According to r2SCAN+SOC, Ta3Pd2 (space group I4/mmm) (-2% biaxial strain in the (001) plane) (remark: doubtful) has an energy relative to the unstrained cell of 11.04 meV/atom.
According to rev-vdW-DF2, 2H-WTe2 (space group P63/mmc) (+2% uniaxial strain along [0001]) has an energy relative to the unstrained cell of 1.208 meV/atom and a uniaxial stress, positive in tension of 0.768 GPa.
According to MACE-MPA-0 (machine-learned potential), ZnAgCuSiSTe3 (space group P1, no. 1) (+1.6% equibiaxial strain in (001), other strain components zero) has an energy relative to the unstrained cell of 3.964 meV/atom and a mean in-plane stress, positive in tension of 1.432 GPa.
At the PET-OMat-S (machine-learned potential) level, Pb4SSe2Te (space group P2/m, no. 10) (under biaxial strain of +0.8% in the (001) plane) shows an energy relative to the unstrained cell of 0.670 meV/atom and a mean in-plane stress, positive in tension of 0.434 GPa.
According to GFN1-xTB (tight binding), ZnSnPb5Se7 (space group R3m, no. 160) (+2% uniaxial strain parallel to [0001]) (remark: doubtful: the cells may differ in a second way, such as a distortion that only some of them made, so their differences needn't come from the stated change) has an energy relative to the unstrained cell of 9.192 meV/atom and a uniaxial stress, positive in tension of 1.404 GPa.
At the MACE-MPA-0 (machine-learned potential) level, InNaCs2I4 (space group P2/m, no. 10) (+3% equibiaxial strain in (001), other strain components zero) shows an energy relative to the unstrained cell of 5.930 meV/atom and a mean in-plane stress, positive in tension of 0.599 GPa.
At the EAM (force field) level, NiPtCo2 (space group I4/mmm, no. 139) (-3% equibiaxial strain in (100), other strain components zero) shows an energy relative to the unstrained cell of 29.72 meV/atom and a mean in-plane stress, positive in tension of -14.53 GPa.
At the DFT-PBEsol level, tiemannite (HgSe) (under biaxial strain of -1% in the (110) plane) shows an energy relative to the unstrained cell of 1.324 meV/atom and a mean in-plane stress, positive in tension of -0.744 GPa.
According to DFT-r2SCAN, Al4N2AsSb (space group Pmm2) (-1% biaxial strain in the (100) plane) (remark: doubtful: the k-mesh, or the interpolation on it, may be too coarse) has an energy relative to the unstrained cell of 2.357 meV/atom and a mean in-plane stress, positive in tension of -2.257 GPa.
At the PET-MAD-S 1.6 (machine-learned potential) level, SnHfS2Te2 (space group Imma, no. 74) (under biaxial strain of -2.4% in the (001) plane) shows an energy relative to the unstrained cell of 7.076 meV/atom and a mean in-plane stress, positive in tension of -1.803 GPa.
At the r2SCAN+D3(BJ) level, chalcopyrite-type CuPN2 (under biaxial strain of -2.4% in the (110) plane) shows an energy relative to the unstrained cell of 15.46 meV/atom and a mean in-plane stress, positive in tension of -11.11 GPa.
According to DFT-PBEsol, PbIn2Br2I2 (space group C2/m, no. 12) (under biaxial strain of +0.8% in the (100) plane) has an energy relative to the unstrained cell of 0.401 meV/atom and a mean in-plane stress, positive in tension of 0.217 GPa.
According to DFT-PBEsol, tetragonal BaO2 (space group I4/mmm) (-3% biaxial strain in the (110) plane) has an energy relative to the unstrained cell of 18.27 meV/atom and a mean in-plane stress, positive in tension of -6.295 GPa.
At the DFT-PBEsol level, VKCl6 (space group F-43m, no. 216) (-2% uniaxial strain parallel to [111]) shows an energy relative to the unstrained cell of 0.494 meV/atom and a uniaxial stress, positive in tension of -0.245 GPa.
According to DFT (LDA), L12 Pd3Sn (space group Pm-3m) (+0.75% biaxial strain in the (111) plane) has an energy relative to the unstrained cell of 1.710 meV/atom and a mean in-plane stress, positive in tension of 2.357 GPa.
According to AM05, cubic antiperovskite SnSr3O (+1.6% uniaxial deformation along [001], cell otherwise fixed) has an energy relative to the unstrained cell of 1.805 meV/atom and a uniaxial stress, positive in tension of 1.380 GPa.